Computed values

Compound, Symmetry, Functional, Remark, Heat of formation [eV per atom]
Rh3CuIn4, P4/mmm, rev-vdW-DF2, -, -0.26
AgAuIn2S4, I-42m, r2SCAN+rVV10, -, -0.45
Ni4Cu3Al7, Amm2, vdW-DF-cx, doubtful: it includes the strain energy of another functional's geometry, -0.48
beta-C3N4, -, r2SCAN+rVV10, -, 0.43
Mg2Cd2Se3Te, Cm, PET-OMAD-S (machine-learned potential), -, -0.76
YAuAgMg, F-43m, optB86b-vdW, -, -0.58
CdMn4O5, I-4, r2SCAN+U, -, -1.81
tilasite (CaMgAsO4F), -, PBEsol+D3, doubtful: it includes the strain energy of another functional's geometry, -2.65
Ba2GeSi3O10, P21, r2SCAN meta-GGA, -, -2.93
Ca2Zn5Ge, Cmcm, r2SCAN meta-GGA, -, -0.37
Ta4Al5, I4/mmm, r2SCAN meta-GGA, -, -0.28
GdAuSTe, R-3m, r2SCAN+D3(BJ), -, -1.28
TaNbNi6, Pmm2, r2SCAN meta-GGA, -, -0.31
Sr2ScTaS6, P21/c, r2SCAN meta-GGA, -, -1.92
NiAu2Sb6, P-31m, HSE06 hybrid DFT, doubtful: it includes the strain energy of another functional's geometry, -0.04
CdSnAsP, Cc, r2SCAN meta-GGA, -, -0.19
Ba4H6O, P42/nmc, r2SCAN meta-GGA, -, -0.99
Mg3ZnO4, Imm2, DFT (PBEsol), -, -2.40
TiV2O7, Pa-3, r2SCAN+U, -, -2.61
Ca4IrGa, C2/c, r2SCAN meta-GGA, -, -0.39
BiNbO4, Pnna, BLYP, -, -2.21
Co2AuAl4, Imm2, r2SCAN+rVV10, doubtful: it includes the strain energy of another functional's geometry, -0.20
Ag5Si, Amm2, r2SCAN meta-GGA, -, 0.15
Ti5C4O, R-3m, r2SCAN meta-GGA, -, -1.42
Ba4Ga4SnSe12, P-421c, BEEF-vdW, -, -1.22
Y3TlN, Pm-3m, r2SCAN meta-GGA, -, -1.11
W4Mo5, I4/mmm, r2SCAN meta-GGA, -, 0.00
Hf3Ti2Al3, P63/mcm, r2SCAN meta-GGA, -, -0.39
Ba3TiAs3, Cmce, r2SCAN+rVV10, -, -1.29
CdMgSSe, R3m, MACE-MPA-0 (machine-learned potential), -, -0.98
Ca2AgZnF8, P-1, r2SCAN meta-GGA, -, -3.05
LuSeI, Pmmn, r2SCAN+rVV10, -, -1.85